Simulation summary

- Co2Fe5 [Fmmm]: EAM (force field) unit cell volume 322.5 Å³, number of formula units Z 4
- S10Ti9 [P-6m2]: DFT-PBE unit cell volume 302.1 Å³, number of atoms in the cell 19
- Cs2SnTe4Zn2 [C2/m]: DFT (LDA) volume of the unit cell 606.8 Å³, number of atoms in the cell 18
- Ba3Br2Fe2O5 [I4/mmm]: DFT-r2SCAN unit-cell volume (24 atoms) 445.9 Å³
- F3K3O3W [R3]: r2SCAN+D3(BJ) unit cell volume (hexagonal axes) 503.1 Å³, number of formula units Z 3
- Hf4V3Fe3W2 [R-3m]: MACE-MPA-0 (machine-learned potential) volume of the unit cell (hexagonal axes, 72 atoms) 1160 Å³
- CdO6Zn5 [P-4m2]: SevenNet-l3i5 (machine-learned potential) conventional cell volume (Z = 1) 157.0 Å³
- Cs2Mn2Te4Zn [P4_2/nnm]: r2SCAN+rVV10 cell volume (18 atoms) 619.7 Å³, volume per atom 34.43 Å³
- CuHfInPt [F-43m]: DFT-PBEsol volume of the unit cell (Z = 4) 266.3 Å³
- Rb2InLuS4 [P2/m]: DFT-PBEsol unit-cell volume 201.2 Å³, number of formula units Z 1
- cubic Ag2O: PBE+D3 (remark: doubtful) unit cell volume 110.6 Å³, number of formula units Z 2
- MgV2Mo6S16 [Pnnm]: DFT-r2SCAN unit cell volume 932.0 Å³, number of atoms in the cell 50, volume per atom 18.64 Å³
- F6In2MgZn [Fm-3m]: PET-MAD-S 1.6 (machine-learned potential) volume of the unit cell 550.2 Å³, number of formula units Z 4
- L1₂-ordered AgPt3: DFT-PBE cell volume V 63.68 Å³, number of atoms in the cell 4
- LiCdPSe4 [I-4]: WC unit cell volume 369.5 Å³, number of atoms in the cell 14
- B3Mo [R-3m]: PET-OMAD-S (machine-learned potential) unit cell volume (hexagonal axes) 217.6 Å³, number of atoms in the cell 24